Task: estimate the r2SCAN with HSE06 band edges result for a largely disordered CdSc gate on a-ZrO2, with 2 O/nm² at the interface (remark: a learned potential made the glass; doubtful).
Answer: Schottky barrier Φ_p 4.366 eV

Task: estimate the r2SCAN+U result for NiAlIrO6 [P-31c].
Answer: site-resolved magnetic moment (Ni) 1.61 μB, site-resolved magnetic moment (Ir) -0.72 μB and site-resolved magnetic moment (O) -0.08 μB

Q: What does r2SCAN+rVV10 give for Y6SbP2Te3 [C2/m]?
A: The volume-specific absorption cross-section σ_abs/V of a small sphere in H₂O (400–700 nm) is 11 μm²/μm³ and the volume-specific absorption cross-section σ_abs/V of a small sphere in H₂O (700–1350 nm) is 13 μm²/μm³.

Q: What does r2SCAN+rVV10 give for Y5PTe4 [I4/mmm]?
A: The mean Bader basin volume V_Bader of Y is 17.1 Å^3, the mean Bader basin volume V_Bader of P is 34.1 Å^3 and the mean Bader basin volume V_Bader of Te is 39.4 Å^3.

Q: What does ensemble Monte Carlo (on r2SCAN's valleys corrected by HSE06) give for BeAg2SiTe4 [I-4] (bands: hse06, direction: fastest, kelvin: 300, field: 100, length: 50)?
A: The maximum electron drift velocity is 0.72 10⁷ cm/s, the field required for 90% of maximum electron velocity is 28 kV/cm, the relative decrease in electron velocity between the peak-velocity field and twice that field is 16 %, the electron drift velocity at 100 kV/cm is 0.55 10⁷ cm/s, the electron ⟨E⟩ at 100 kV/cm is 0.205 eV and the mean electron velocity over the first 50 nm of travel (E = 100 kV/cm) is 0.77 10⁷ cm/s.

Task: estimate the r2SCAN+rVV10 with HSE06 band edges result for monolayer Sb2Te3 on AuAl2(111) (remark: this method failed a lab check: a barrier's change between two contacts, against spectra).
Answer: Schottky barrier Φ_n -0.396 eV and Schottky barrier Φ_p 1.13 eV

Task: estimate the r²SCAN result for Eu2CN2F2 [P-3m1].
Answer: conduction-band effective mass 0.94 m_0

Task: estimate the r2SCAN+rVV10 result for Y2Zn2Se5 [P42/nmc].
Answer: density 5.41 g/cm3 and cohesive energy (E_coh) 4.40 eV/atom

Q: What does r2SCAN with HSE06 band edges give for Mo at an interstitial site (Mo_i) in Dy2O3 [Ia-3] (Δμ at the growth limit of lowest defect ΔH_f) (remark: further charges may be stable)?
A: The ΔE_f(q = +5) with the Fermi energy at the VBM is -7.28 eV, the ΔE_f(q = +4) with the Fermi energy at the VBM is -6.18 eV, the ΔE_f(q = +3) with the Fermi energy at the VBM is -4.84 eV, the ΔE_f(q = +2) with the Fermi energy at the VBM is -1.96 eV, the ΔE_f(q = +1) with the Fermi energy at the VBM is 1.16 eV and the ΔE_f(q = 0) with the Fermi energy at the VBM is 5.31 eV.

Task: estimate the r2SCAN+rVV10 shifted to the HSE06 gap result for Cs2B2S7 [C2/c].
Answer: refractive index (589 nm, 9° from c) 1.96, refractive index n_b at 589 nm 1.98 and 589 nm index of refraction with vibration direction approximately normal to (100) 2.28

Q: What does r2SCAN+rVV10 give for Sn2CeNa3Se6 [C2/m]?
A: The net spin moment is 0.0 μ_B/atom.

Q: What does r2SCAN + spin-orbit coupling give for electrons in SnHfSr2O6 [P21/c]?
A: The highest power factor normalised by the relaxation time at room temperature with a Seebeck coefficient of magnitude no less than 100 microvolts per K is 3.3 ×10¹⁰ W/(m K² s).

Task: estimate the r2SCAN+U result for Cu3Mo2O10H2 [P21/c].
Answer: calculated electronic band gap 2.3 eV

Task: estimate the r2SCAN+U result for the (311) surface of Mg6NiO8 [Fm-3m] (no spin) (remark: may be polar).
Answer: surface energy γ 2.2 J m-2

Q: What does r2SCAN with HSE06 band edges give for a S-on-N antisite (S_N) in CaS2C2N2 [C2/c]?
A: The number of unpaired electrons per defect of charge +1 is 0.00, the number of unpaired electrons per defect of charge 0 is 1, the number of unpaired electrons per defect of charge -1 is 0.00, the number of unpaired electrons per defect of charge -2 is 1 and the number of unpaired electrons per defect of charge -3 is 0.00.

Task: estimate the r2SCAN+rVV10 with HSE06 band edges result for the trigonal Sb2Te(0001)/orthorhombic Ag5SbS4(110) interface (remark: this method failed a lab check: a barrier's change between two metals on one substrate).
Answer: Schottky barrier Φ_n -0.04 eV and Schottky barrier Φ_p 1.52 eV

Q: What does CHGNet 0.3.0 (machine-learned potential) give for WCoF6 [R-3] (remark: without LO-TO splitting)?
A: The highest Γ-point phonon frequency is 729 cm-1.

Q: What does SCAN give for ZnBeS2 [P-4m2]?
A: The volume is 17 Å³ per atom.

Q: What does r²SCAN give for Pt2LuSi2 [I4/mmm] (remark: elastically unstable)?
A: The single-crystal elastic constant C11 is 206 GPa, the single-crystal elastic constant C12 is 92.3 GPa, the single-crystal elastic constant C13 is 160 GPa, the single-crystal elastic constant C33 is 273 GPa, the single-crystal elastic constant C44 is 64.9 GPa and the single-crystal elastic constant C66 is -27.3 GPa.

Q: What does r2SCAN+rVV10 with HSE06 band edges give for As on Te's site in BiGeTe3 [P-31m] (in the growth that favours it most)?
A: The E_form (E_F at midgap) is 0.45 eV.

Q: What does r²SCAN give for CuPt4NiFe2 [P4mm]?
A: The plasma energy is 6.30 eV, the √⟨v_F²⟩ is 5.67 ×10⁵ m/s, the interconnect figure of merit ρλ is 8.60 ×10⁻¹⁶ Ω m², the minimum plasma frequency is 5.24 eV, the maximum Drude plasma frequency is 6.77 eV and the figure of merit ρλ along the optimal transport axis is 6.79 ×10⁻¹⁶ Ω m².

Q: What does r2SCAN+rVV10 give for La4Te7 [P-42m]?
A: The mean Bader basin volume V_Bader of La is 23.3 Å^3 and the mean Bader basin volume V_Bader of Te is 39.4 Å^3.

Q: What does PBEsol give for a (110) slab of Zn5ScMg4 [P4/mmm] (film 9.2 angstroms in thickness)?
A: The surface energy γ is 0.9 J m-2.

Task: estimate the r2SCAN+rVV10 result for InBaSb [P3m1].
Answer: electron effective mass in the ab plane 0.27 m_0 and electron effective mass along c 0.95 m_0